Computed values

* CaInP₂O₈ (C2/m, monoclinic): r2SCAN meta-GGA bulk modulus B0 71 GPa
* MgPt6Cu (Fm-3m): r2SCAN meta-GGA bulk modulus B0 224 GPa
* Al₂K₂₄Si₂Sb₆P₆Te (P3̄, trigonal): r2SCAN meta-GGA bulk modulus B0 13 GPa
* Zn₄NbMn (F4̄3m, cubic): PET-OMat-S (machine-learned potential) bulk modulus B0 99 GPa
* KY3ThCoNi2C9 (Pmn21): r2SCAN meta-GGA bulk modulus B0 101 GPa
* La3Cu3Bi4 (I-43d): r²SCAN+rVV10 bulk modulus B0 70 GPa
* Cr₈Mn₃CuS₁₆ (R3m, rhombohedral): r2SCAN meta-GGA bulk modulus B0 92 GPa
* Ba3CoO5 (I4/mcm): r²SCAN+U bulk modulus B0 78 GPa